{"formula": "Mg₃(BO₃)(OH)₂F", "sg": "Pm", "xc": "r2SCAN", "conduction-band density-of-states effective mass [m_e]": 0.76, "effective density of states in the conduction band at 300 K [cm⁻³]": 1.7e+19, "spacing of the two lowest CBs [eV]": 2.36, "m_h* [m_e]": 48, "m_h* (DOS) [m_e]": 25, "effective valence band density of states (300 K) [cm⁻³]": 3.1e+21}
{"formula": "TlHgRuCl₆", "sg": "C2", "xc": "r2SCAN+rVV10", "conduction-band density-of-states effective mass [m_e]": 3.7, "effective density of states in the conduction band at 300 K [cm⁻³]": 1.8e+20, "energy separation to the next conduction band of the same spin [eV]": 0.02, "energy separation to the opposite-spin conduction band minimum [eV]": 1.15, "m_h* [m_e]": 2.0, "m_h* (DOS) [m_e]": 1.1}
{"formula": "AuS₂O₆F₂", "sg": "P1̄", "xc": "r2SCAN+rVV10", "conduction-band density-of-states effective mass [m_e]": 12, "effective density of states in the conduction band at 300 K [cm⁻³]": 9.9e+20, "energy separation to the next conduction band of the same spin [eV]": 2.48, "m_h* [m_e]": 21, "m_h* (DOS) [m_e]": 18, "effective valence band density of states (300 K) [cm⁻³]": 2e+21}
{"formula": "ordered Rb₀.₅K₀.₅BF₄", "sg": "R3̄m", "xc": "r2SCAN", "conduction-band density-of-states effective mass [m_e]": 0.59, "effective density of states in the conduction band at 300 K [cm⁻³]": 1.1e+19, "spacing of the two lowest CBs [eV]": 2.35, "m_h* [m_e]": 12, "m_h* (DOS) [m_e]": 21, "effective valence band density of states (300 K) [cm⁻³]": 2.3e+21}
{"formula": "Ba₂Si₂Te₅", "sg": "Pna2₁", "xc": "r2SCAN+rVV10", "conduction-band density-of-states effective mass [m_e]": 1.0, "effective density of states in the conduction band at 300 K [cm⁻³]": 2.6e+19, "spacing of the two lowest CBs [eV]": 0.00, "m_h* [m_e]": 1.6, "m_h* (DOS) [m_e]": 2.2, "effective valence band density of states (300 K) [cm⁻³]": 8.1e+19}
{"formula": "PbInO(AsO₄)", "sg": "C2/c", "xc": "r2SCAN", "conduction-band density-of-states effective mass [m_e]": 3.2, "effective density of states in the conduction band at 300 K [cm⁻³]": 1.5e+20, "spacing of the two lowest CBs [eV]": 0.50, "m_h* [m_e]": 4.0, "m_h* (DOS) [m_e]": 7.6, "effective valence band density of states (300 K) [cm⁻³]": 5.2e+20}
{"formula": "SrZnNpO₅", "sg": "C2/c", "xc": "r2SCAN", "conduction-band density-of-states effective mass [m_e]": 5.2, "effective density of states in the conduction band at 300 K [cm⁻³]": 3e+20, "energy separation to the next conduction band of the same spin [eV]": 0.00, "m_h* (DOS) [m_e]": 40, "effective valence band density of states (300 K) [cm⁻³]": 6.4e+21, "ΔE to next VB (same spin) [eV]": 0.00}
{"formula": "CaU₂O₇", "sg": "R3̄m", "xc": "r2SCAN", "conduction-band density-of-states effective mass [m_e]": 14, "effective density of states in the conduction band at 300 K [cm⁻³]": 1.3e+21, "spacing of the two lowest CBs [eV]": 0.00, "m_h* [m_e]": 2.5, "m_h* (DOS) [m_e]": 9.7, "effective valence band density of states (300 K) [cm⁻³]": 7.6e+20}